Simulation summary

| Compound | Symmetry | Functional | Result |
|---|---|---|---|
| cubic In2ZrBr6 | Fm-3m, No. 225 | r²SCAN+rVV10 | mass density 4.68 g cm⁻³; E_compound − E_competing phases 15 meV per atom; cohesive energy of the solid 3.46 eV/atom |
| rhombohedral NiF3 | R-3, No. 148 | r²SCAN+U | mass density 4.48 g cm⁻³; E_compound − E_competing phases -97 meV per atom |